Simulation summary

[DFT (r2SCAN)] rhombohedral Mg₂InNbO₆ in R3, rhombohedral: conventional cell volume (hexagonal axes, 30 atoms) = 336.0 Å³
[hybrid DFT (HSE06)] orthorhombic Cs₂SeTe₂ in Cmc2₁, orthorhombic: unit cell volume (Z = 4) = 935.8 Å³
[DFT (r2SCAN)] tetragonal Pt₂NiIn in P4/mmm, tetragonal: volume of the conventional unit cell (8 atoms) = 121.0 Å³
[r2SCAN+rVV10] monoclinic CoMnO₃(OH) in Pm, monoclinic: volume of the conventional unit cell = 54.60 Å³, number of formula units Z = 1
[DFT (r2SCAN)] Ti4NbGaTe2 in C2/m: unit cell volume = 562.9 Å³, number of formula units Z = 4
[MACE-MPA-0 (machine-learned potential)] cubic SiGe₇ in P4̄3m, cubic: cell volume V = 183.1 Å³, number of formula units Z = 1, volume per atom = 22.89 Å³
[DFT (r2SCAN)] tetragonal BeZn₄STe₄ in I4̄, tetragonal: unit-cell volume = 506.5 Å³, number of formula units Z = 2
[HSE12s] hexagonal Sc₄InGaC₂ in P6̄m2, hexagonal: volume of the unit cell = 143.6 Å³, number of formula units Z = 1
[DFT-PBEsol] cubic YCo₂H₆ in Fm3̄m, cubic: volume of the unit cell = 287.6 Å³, number of atoms in the cell = 36, volume per atom = 7.990 Å³
[PET-MAD-S 1.6 (machine-learned potential)] tetragonal KLaBr₄ in P4/mmm, tetragonal: unit cell volume (Z = 1) = 205.9 Å³
[r2SCAN, at 300 K with vibrations] CuH in P63mc: unit cell volume (4 atoms) = 32.68 Å³
[DFT (r2SCAN)] rhombohedral Mg₂B in R3̄m, rhombohedral: unit cell volume (hexagonal axes, 18 atoms) = 283.1 Å³
[DFT-PBE] orthorhombic BaPtSb₃ in Fmm2, orthorhombic: volume of the unit cell = 571.9 Å³, number of atoms in the cell = 20
[DFT-PBEsol] monoclinic Ti₃Nb₂Cr₃N₈ in Pm, monoclinic: unit-cell volume = 148.5 Å³, number of atoms in the cell = 16
[DFT-PBEsol] orthorhombic Cu₆GaSn in Pmm2, orthorhombic: volume of the unit cell = 103.6 Å³, number of atoms in the cell = 8
[SOGGA] RbKCdSn in Amm2: unit-cell volume (16 atoms) = 608.2 Å³
[DFT (r2SCAN)] W3RhAl4 in Cmmm: volume of the conventional unit cell (Z = 2) = 236.2 Å³, volume per atom = 14.76 Å³
[DFT (r2SCAN)] orthorhombic NaCuS in Cmcm, orthorhombic: unit cell volume = 210.9 Å³, number of formula units Z = 4, volume per atom = 17.58 Å³
[DFT (LDA)] trigonal CuBiAsCl in P3m1, trigonal: cell volume V = 103.6 Å³, number of formula units Z = 1
[DFT-PBEsol] tetragonal Cs₂Na₂OAt₂ in I4/mmm, tetragonal: conventional cell volume = 502.7 Å³, number of atoms in the cell = 14
[r2SCAN+U] monoclinic Mg₃Cr₂O₆ in C2/m, monoclinic: unit cell volume = 214.3 Å³, number of atoms in the cell = 22
[DFT (r2SCAN)] orthorhombic SrSc₂IrO₆ in Pnma, orthorhombic: cell volume V (Z = 8) = 1000 Å³
[DFT (r2SCAN)] LiVPb2O6 in R3: cell volume V (hexagonal axes) = 378.2 Å³, number of atoms in the cell = 30
[r2SCAN+rVV10] rhombohedral ZnSc₂O in R3̄m, rhombohedral: volume of the conventional unit cell (hexagonal axes) = 181.0 Å³, number of atoms in the cell = 12, volume per atom = 15.08 Å³